Simulation summary

Formula; Symmetry; Theory; Remark; Result
gallium suboxide (Ga₂O); P4/nmm; r2SCAN meta-GGA; -; "unit cell volume (Z = 2) 99.24 Å³; volume per atom 16.54 Å³"
HfTiN2; P-6m2; DFT-LDA; -; "cell volume 40.61 Å³; number of atoms in the cell 4"
CoRh; Amm2; r2SCAN meta-GGA; doubtful; unit cell volume (12 atoms) 151.0 Å³
magnesium zinc cadmium oxide Mg₂Zn₂CdO₅; Cm; MACE-MPA-0 (machine-learned potential); -; "conventional cell volume (20 atoms) 262.1 Å³; volume per atom 13.11 Å³"
LuTeF₇; P42₁2; r²SCAN+D4; -; unit cell volume (18 atoms) 246.4 Å³
CuTaTe3; Pnma; r²SCAN+rVV10; -; unit cell volume (Z = 4) 524.2 Å³
hexagonal CrH; P63/mmc; revTPSS; -; unit-cell volume (Z = 2) 26.32 Å³
SmMoO₄Cl; C2/m; r²SCAN+rVV10; -; volume of the conventional unit cell (28 atoms) 500.6 Å³
lithium actinium zirconium nitride LiAcZr₂N₄; Cmcm; r2SCAN meta-GGA; -; "unit cell volume (32 atoms) 417.0 Å³; volume per atom 13.03 Å³"
ScSi₂NbO₈; I4̄m2; LAK; -; "unit cell volume 253.2 Å³; number of atoms in the cell 24"
2H-LiTaSe2; P63/mmc; r²SCAN+rVV10; -; unit-cell volume (Z = 2) 142.1 Å³
YTlGeI6; P312; r²SCAN+SOC; -; "volume of the conventional unit cell 393.2 Å³; number of formula units Z 1; volume per atom 43.69 Å³"
EuAu4Si2; Cmmm; r2SCAN meta-GGA; -; "unit cell volume 263.9 Å³; number of atoms in the cell 14"
Cu-Pd-Ni-Sn compound Cu₄PdNiSn₂; Pmm2; DFT (PBEsol); -; unit cell volume (8 atoms) 111.2 Å³
silicon monotelluride (SiTe); Cmc2₁; r²SCAN+rVV10; -; volume of the conventional unit cell (Z = 4) 229.3 Å³
barium copper silver oxide Ba₂CuAgO₈; P1; r2SCAN meta-GGA; -; cell volume V (Z = 1) 181.1 Å³
ZnPSeS2; C2/m; r²SCAN+D4; -; "unit cell volume (20 atoms) 422.6 Å³; volume per atom 21.13 Å³"
CsLuS2; R-3m; OFR2; -; "cell volume (hexagonal axes) 322.8 Å³; number of atoms in the cell 12; volume per atom 26.90 Å³"
tungsten germanide W₅Ge₃; P6₃/mcm; r2SCAN meta-GGA; -; unit-cell volume (Z = 2) 243.9 Å³
LaPtP; I41md; r2SCAN meta-GGA; -; "volume of the conventional unit cell 254.7 Å³; number of formula units Z 4"
CaMgAsI; Pmm2; PET-OMat-S+D3(BJ) (machine-learned potential); -; "conventional cell volume (4 atoms) 142.0 Å³; volume per atom 35.49 Å³"
ScBN₂; Cm; DFT (PBE); -; "unit-cell volume 234.9 Å³; number of formula units Z 6"
potassium lanthanum titanium oxide KLaTi₂O₆; P4/mmm; MACE-MPA-0 (machine-learned potential); -; "unit cell volume 122.0 Å³; number of atoms in the cell 10"
VZrS₂Se₂; P3m1; PBE+D3(BJ); -; "volume of the conventional unit cell 122.0 Å³; number of formula units Z 1"
omega-phase titanium; -; optB88-vdW; -; unit-cell volume (3 atoms) 50.37 Å³
Ni₂SSe; P4₂/mcm; r2SCAN meta-GGA; -; "unit cell volume 136.1 Å³; number of atoms in the cell 8"
Ir2Co2RhAl5; C2/m; DFT (PBEsol); -; unit cell volume (Z = 2) 253.1 Å³
gadolinium scandium germanide GdScGe; I4/mmm; r2SCAN meta-GGA; -; volume of the conventional unit cell (Z = 4) 283.1 Å³
SnSi₆C₂Ge₅; R3m; r2SCAN meta-GGA; -; "unit-cell volume (hexagonal axes) 794.3 Å³; number of formula units Z 3"
SrRh3P2; C2/m; r2SCAN meta-GGA; -; "unit cell volume 581.0 Å³; number of formula units Z 6"
tetragonal TlInSe2; I4/mcm; DFT (PBEsol); -; "unit cell volume 434.4 Å³; number of formula units Z 4"
Lu-Y-Fe-Co compound LuY₂Fe₆Co₃; R3̄m; r2SCAN meta-GGA; -; "volume of the conventional unit cell (hexagonal axes) 548.6 Å³; number of atoms in the cell 36; volume per atom 15.24 Å³"